optB88-vdW gives TiCd2 (space group P6_3/mmc) a unit cell volume of 239.2 Å³ and a number of formula units Z of 4. DFT-PBE gives Ti2Ni2GeSi (space group Pmn2_1) a volume of the conventional unit cell of 163.6 Å³ and a number of formula units Z of 2. DFT-HSE06 predicts that K2Li4BiAs (space group Pmm2) has a conventional cell volume (8 atoms) of 209.4 Å³. r2SCAN+rVV10 gives PtBi2 (space group P31m) a cell volume of 234.1 Å³ and a number of atoms in the cell of 9. DFT-r2SCAN gives ScTi3Ru4 (space group Pmmm) a volume of the conventional unit cell (Z = 1) of 118.8 Å³. HSEsol predicts that CuAl5 (space group I4/mcm) has a unit cell volume (24 atoms) of 386.2 Å³. DFT-r2SCAN gives RhSb (space group Pnma) a unit cell volume (8 atoms) of 149.0 Å³. r2SCAN+rVV10 predicts that Cd2Sn2Sb3P (space group C2) has a unit cell volume of 509.3 Å³, a number of formula units Z of 2 and a volume per atom of 31.83 Å³. DFT-PBEsol predicts that Nb2Mo4CuPt (space group Pmmm) has a unit cell volume (8 atoms) of 122.8 Å³. rVV10 predicts that AsSbOS2 (space group P4/nmm) has a cell volume V (10 atoms) of 198.0 Å³ and a volume per atom of 19.80 Å³. MACE-MPA-0 (machine-learned potential) predicts that BiSbIn2O6 (space group Pmn2_1) has a unit cell volume of 281.4 Å³, a number of formula units Z of 2 and a volume per atom of 14.07 Å³. DFT-PBEsol predicts that La2O3 (lanthanum sesquioxide) (space group Pbcn) has a volume of the unit cell of 336.0 Å³, a number of formula units Z of 4 and a volume per atom of 16.80 Å³. DFT (LDA) gives MgHF (space group F-43m) a unit-cell volume of 110.5 Å³ and a number of formula units Z of 4. WC predicts that In2CS (space group I-42d) has a unit cell volume of 326.8 Å³ and a number of atoms in the cell of 16. DFT-r2SCAN predicts that Mn4Rh6CuAuIn4 (space group P21) has a unit-cell volume of 497.6 Å³ and a number of atoms in the cell of 32. DFT-r2SCAN predicts that Hf2TlB3 (space group P-3m1) has a conventional cell volume of 160.6 Å³, a number of formula units Z of 2 and a volume per atom of 13.38 Å³. DFT-r2SCAN gives Dy3InC (space group Pm-3m) a cell volume of 117.9 Å³ and a number of formula units Z of 1. PET-MAD-S 1.6 (machine-learned potential) gives PtGe (platinum monogermanide) (space group F-43m) a unit-cell volume (8 atoms) of 172.5 Å³. DFT (LDA) predicts that Ca2Pd3Ga (space group R-3m) has a unit-cell volume (hexagonal axes) of 318.2 Å³ and a number of formula units Z of 3. DFT-PBEsol gives AgSbSn (space group I4mm) a unit cell volume of 138.3 Å³ and a number of formula units Z of 2. PET-OMat-S (machine-learned potential) gives InAl2B2As5 (space group R3m) a unit-cell volume (hexagonal axes, Z = 3) of 620.8 Å³ and a volume per atom of 20.69 Å³. rVV10 predicts that Bi3AsS3Te3 (space group Pm) has a unit cell volume of 299.9 Å³ and a number of atoms in the cell of 10. SCAN predicts that CaTe (calcium monotelluride) (space group Pm-3m) has a conventional cell volume of 59.94 Å³ and a number of atoms in the cell of 2. DFT (LDA) predicts that GeSi2N4 (space group P21/m) has a cell volume (Z = 2) of 152.1 Å³.